First-principles data

Crystal & Space group & System & Functional & Dimensionless figure of merit at 600 K, optimized over hole concentration, with the phonon thermal conductivity scaled from 300 K \\
\hline
2H-AgGaO2 & P63/mmc & - & derived from AMSET without the carriers' screening of phonons (r2SCAN's bands fitted to HSE06's, with spin-orbit coupling), and from the phonons' Boltzmann equation (r2SCAN) & 0.108 \\
Sn2P2Se6 & Pc & - & derived from AMSET without the carriers' screening of phonons (r2SCAN's bands fitted to HSE06's, with spin-orbit coupling), and from the phonons' Boltzmann equation (r2SCAN+rVV10) & 0.52 \\
tetragonal Ag₂MgSiTe₄ & I-42m & temperature: 300 & derived from AMSET without the carriers' screening of phonons (r2SCAN's bands fitted to HSE06's, with spin-orbit coupling), and from the phonons' Boltzmann equation (r2SCAN) & 0.78 \\